Calculated properties

crystal  symmetry  case  observed  method  remark  result
hexagonal InLa$_3$Mg$_3$Pt$_2$  P$\bar{6}$2m  -  -  r2SCAN meta-GGA  -  quadrupole coupling size (Mg) 0.969 MHz; highest NQR line (Mg) 0.286 MHz; field gradient Vzz (In) -5.16 ×10²¹ V/m²; field gradient's asymmetry (In) 0.00; quadrupole coupling size (In) 96.3 MHz; highest NQR line (In) 16.1 MHz
CaRhZn11  C2/m  -  -  r2SCAN meta-GGA  -  reflectance (450 nm) 61 %; reflectance (550 nm) 65 %; reflectance (633 nm) 69 %; reflectance (650 nm) 70 %
orthorhombic AgSe$_3$SrY  Cmcm  CB electrons  -  r2SCAN+SOC  -  Seebeck coefficient at 900 K (doping 1e+18 per cm³) -627 μV/K; Seebeck coefficient at 900 K (doping 1e+19 per cm³) -429 μV/K; Seebeck coefficient at 900 K (doping 1e+20 per cm³) -239 μV/K; Seebeck coefficient at 900 K (doping 1e+21 per cm³) -87 μV/K
orthorhombic Na$_2$S$_4$SnZn  Pmn2$_1$  -  Na2S4SnZn (tetragonal, I-4): band gap = 3.1 eV  HSE06 hybrid DFT  -  calculated band gap 2.69 eV
tetragonal P$_3$Rh$_4$TiY$_2$  P$\bar{4}$m2  -  -  r2SCAN meta-GGA  -  states at the Fermi level 0.51 per eV per atom
rhombohedral S$_2$ScY  R$\bar{3}$m  -  -  r2SCAN meta-GGA  -  formation energy -2.17 eV per atom
rhombohedral S$_4$Sb$_2$Sr$_3$Te$_2$  R$\bar{3}$m  -  -  r2SCAN+rVV10  -  elastic constant (C11) 87.1 GPa; elastic constant (C12) 23.5 GPa; elastic constant (C13) 23.6 GPa; elastic constant (C33) 48.9 GPa; elastic constant (C44) 23.8 GPa; elastic constant (C14) -10.1 GPa
monoclinic AlI$_4$Y  C2/m  on the lattice of YGaI4  -  r2SCAN+rVV10  -  lowest optical phonon at the zone centre (negative if imaginary) 36.62 cm⁻¹
orthorhombic Al$_3$Ga$_3$Mg$_2$  Pmmm  -  -  r2SCAN meta-GGA  -  formation energy -0.01 eV per atom
monoclinic HgS$_2$Zn  Cm  hole-type charge carriers  -  r2SCAN+SOC  The undoped crystal's own electrons and holes change the coefficient by 10 μV/K or more up to 10¹⁸ per cm³ at 900 K, and the second set's often at heavier doping and lower temperature too. Those values hang on the gap, and on giving electrons and holes the same relaxation time. r2SCAN usually makes a gap too narrow. HSE06 gives these bands a gap of 1.52 eV  Seebeck coefficient at 600 K (doping 1e+18 per cm³) 619 μV/K; Seebeck coefficient at 600 K (doping 1e+19 per cm³) 423 μV/K; Seebeck coefficient at 600 K (doping 1e+20 per cm³) 242 μV/K; Seebeck coefficient at 600 K (doping 1e+21 per cm³) 108 μV/K
layered perovskite KLaO$_4$Ti  -  -  -  r2SCAN meta-GGA  -  energy above hull 0.0 meV/atom; cohesive energy 6.24 eV/atom; density 4.85 g/cm³
WCrFeAl  F-43m  -  -  r2SCAN meta-GGA  -  electrons per atom (filled shells, Al 3p) 2.5; band centre from the Fermi level (filled shells, Al 3p) -3.68 eV